First-principles data

Crystal  Space group  Case  Theory  Remark  Result
SnCuW2  P3, trigonal  -  PET-MAD, harmonic, on a structure that the potential relaxed and DFT didn't  -  ratio of the lowest phonon gap's upper edge to its lower (1 if there is no gap) by a learned potential 1.05; zero-point energy by a learned potential 26.3 meV per atom; vibrational entropy at 298 K by a learned potential 149.2 J/(mol K)
ZnNbTa2  P4/mmm, tetragonal  -  r²SCAN  -  energy above hull 92 meV/atom; cohesive energy 5.96 eV/atom; states at Fermi level 0.79 per eV per atom; unenhanced Sommerfeld coefficient 7.44 mJ/(mol K²); density 12.73 g/cm³; formation energy with spin-orbit coupling -0.010 eV/atom
IrNbTi3  P-1, triclinic  -  r²SCAN  -  energy above hull 63 meV/atom; cohesive energy 5.95 eV/atom; states at Fermi level 1.02 per eV per atom; unenhanced Sommerfeld coefficient 12.00 mJ/(mol K²); density 8.81 g/cm³; formation energy with spin-orbit coupling -0.430 eV/atom
RuYLa2Sr  P4/mmm, tetragonal  -  PBEsol+DMFT  -  electronic heat capacity coefficient γ 10.415 mJ/(mol K²)
NiIn with 6/12 substitution of Ni atoms by Ag and 4/12 substitution of In atoms by Zn  -  -  r²SCAN  it fails the test of stability  volume change on forming from the elements 1.16 %; heat of formation -0.0620 eV/atom; energy above competing phases 0.1008 eV/atom
Ga2ScSr  P4/mmm, tetragonal  -  r²SCAN  -  energy above hull 76 meV/atom; cohesive energy 3.39 eV/atom; states at Fermi level 0.50 per eV per atom; unenhanced Sommerfeld coefficient 4.68 mJ/(mol K²); density 4.85 g/cm³
Cr2CoAg2S6  C2/m, monoclinic  -  r²SCAN  -  energy above hull 68 meV/atom; cohesive energy 3.80 eV/atom; states at Fermi level 0.07 per eV per atom; unenhanced Sommerfeld coefficient 1.8 mJ/(mol K²); density 4.44 g/cm³
AlCuRhPt  P42/mmc, tetragonal  -  PBEsol+DMFT  -  electronic heat capacity coefficient γ 3.952 mJ/(mol K²)
NaCu2MnCl6  C2/c  -  r2SCAN+U  -  energy above hull 34 meV/atom; states at Fermi level 0.51 per eV per atom; unenhanced Sommerfeld coefficient 12.1 mJ/(mol K²); density 3.12 g/cm³
SnInCo  F-43m, cubic  -  r²SCAN  -  energy above hull 82 meV/atom; cohesive energy 3.39 eV/atom; states at Fermi level 0.66 per eV per atom; unenhanced Sommerfeld coefficient 4.68 mJ/(mol K²); density 8.33 g/cm³; formation energy with spin-orbit coupling 0.075 eV/atom
ordered PtSe0.5S1.5  C2/m, monoclinic  -  r2SCAN+rVV10  -  isochoric heat capacity (50 K) 13.2 J/(mol K); isochoric heat capacity (100 K) 34.5 J/(mol K); isochoric heat capacity (200 K) 58.8 J/(mol K); isochoric heat capacity (298 K) 66.6 J/(mol K); isochoric heat capacity (600 K) 72.6 J/(mol K); isochoric heat capacity (1000 K) 74.1 J/(mol K)
aluminum yttrium oxide glass (Y/(Al+Y) = 0.47)  -  -  r2SCAN+rVV10  a learned potential made the glass  vibrational entropy at 300 K 2.08 k_B per atom; zero-point energy 76.1 meV/atom
NiGeP3  Cc  (010) surface, 5.3 Å film  PBEsol+DMFT  -  electronic heat capacity coefficient γ 7.930 mJ/(mol K²)
PtIrLa2  P21/m, monoclinic  -  r²SCAN  -  energy above hull 10 meV/atom; cohesive energy 6.20 eV/atom; states at Fermi level 0.48 per eV per atom; unenhanced Sommerfeld coefficient 4.52 mJ/(mol K²); density 11.21 g/cm³; formation energy with spin-orbit coupling -0.992 eV/atom
HfCr2Tl3S6  C2/m, monoclinic  -  r²SCAN  -  energy above hull 12 meV/atom; cohesive energy 4.13 eV/atom; states at Fermi level 0.19 per eV per atom; unenhanced Sommerfeld coefficient 5.3 mJ/(mol K²); density 6.85 g/cm³; formation energy with spin-orbit coupling -0.998 eV/atom
VNiAs  Pnma  +3% uniaxial strain along [100], other dimensions held  PBEsol+DMFT  -  electronic heat capacity coefficient γ 4.296 mJ/(mol K²)
NiIr5Zn6  Cmmm  -  r²SCAN  -  energy above hull 49 meV/atom; cohesive energy 4.29 eV/atom; states at Fermi level 0.51 per eV per atom; unenhanced Sommerfeld coefficient 14.5 mJ/(mol K²); density 14.73 g/cm³; formation energy with spin-orbit coupling -0.183 eV/atom
Mg3SSe2  Immm, orthorhombic  -  PBEsol  -  lowest optical phonon at the zone centre (negative if imaginary) 106.9 cm⁻¹; mean linear thermal expansion coefficient at 300 K 16.21 10⁻⁶/K; mean Grüneisen parameter at 300 K 1.684; heat capacity at constant pressure at 300 K 142.80 J/(mol K); entropy at 298.15 K 184.68 J/(mol K)
Zn4Pd3Mg2  C2/m, monoclinic  -  r²SCAN  -  energy above hull 43 meV/atom; cohesive energy 2.88 eV/atom; states at Fermi level 0.27 per eV per atom; unenhanced Sommerfeld coefficient 5.76 mJ/(mol K²); density 7.85 g/cm³
CdCoLa2Mg  P4/mmm, tetragonal  -  PBEsol+DMFT  -  electronic heat capacity coefficient γ 9.100 mJ/(mol K²)
CaLaPdGe2  C2/m  -  r²SCAN  -  energy above hull 0.0 meV/atom; cohesive energy 4.50 eV/atom; states at Fermi level 0.47 per eV per atom; unenhanced Sommerfeld coefficient 5.50 mJ/(mol K²); density 6.04 g/cm³
NiCo2Al3  I4/mmm  -  PBEsol+DMFT  -  electronic heat capacity coefficient γ 14.682 mJ/(mol K²)
Pt2Nb  I4/mmm, tetragonal  -  r²SCAN  -  lowest optical phonon at the zone centre (negative if imaginary) 108.2 cm⁻¹; mean linear thermal expansion coefficient at 300 K 9.386 10⁻⁶/K; thermal expansion coefficient across the c axis at 300 K 10.24 10⁻⁶/K; thermal expansion coefficient along the c axis at 300 K 7.681 10⁻⁶/K; mean Grüneisen parameter at 300 K 2.882; heat capacity at constant pressure at 300 K 74.94 J/(mol K)
GaCu2LaP  I4mm, tetragonal  -  r²SCAN  -  energy above hull 97 meV/atom; cohesive energy 4.29 eV/atom; states at Fermi level 0.27 per eV per atom; unenhanced Sommerfeld coefficient 3.20 mJ/(mol K²); density 7.05 g/cm³